compound  symmetry  system  method  result
CsPb3Cu4Cl12  R32  -  r2SCAN+U+rVV10  total spin moment M_spin with spin–orbit coupling (SOC) 1.00 μB per formula unit
PbS  Cmcm, #63  n-type carriers  HSE06 + spin-orbit coupling  maximum S²σ/τ at 300 K 24 ×10¹⁰ W/(m K² s); maximum S²σ/τ at 600 K 66 ×10¹⁰ W/(m K² s); maximum S²σ/τ at 900 K 110 ×10¹⁰ W/(m K² s)
K2U2O7  P2_1/c, #14  -  r2SCAN  C46 -11.6 GPa
NbPd2Al3  P4/mmm, #123  -  r2SCAN  niobium 4d density of states at the Fermi energy per eV per niobium atom 0.60; palladium 4d density of states at the Fermi energy per eV per palladium atom 0.16; aluminum 3p density of states at the Fermi energy per eV per aluminum atom 0.20
Ba3Lu2S6  I4/mmm, #139  -  r2SCAN  formation energy -2.38 eV per atom
Au4InBi  F-43m, #216  -  r2SCAN  shortest Au–Au distance 2.81 Å; shortest Au–Bi bond length 3.30 Å; shortest Au–In bond length 3.30 Å
Si2H2Cl4  P21/c  at 4 GPa  HISS  computed smallest direct gap 6.316 eV
MgPtTe  F-43m, #216  -  r2SCAN  ⟨q_Bader⟩(Mg) 1.64 e; ⟨q_Bader⟩(Pt) -1.43 e; ⟨q_Bader⟩(Te) -0.21 e